tetragonal BiCu2BaSb [No. 129], (112) slab
functional: RPBE
remark: on (112), next to Cu
Ea(H2(g) dissociative adsorption, RPBE): 0.82 eV
RPBE transition-state energy for H2 dissociation: 0.82 eV